{"formula": "MgPd5Te", "sg": "P4/mmm", "case": "wavelength: 500, thickness: 10", "xc": "r2SCAN", "yellowness (b*)": 3, "C*": 3.5, "flat-surface solar absorptance [%]": 35, "luminous transmittance in daylight (10 nm film) [%]": 22, "energy width of the hyperbolic regime [eV]": 0.00, "reflectance difference between polarizations at 500 nm [points]": 15}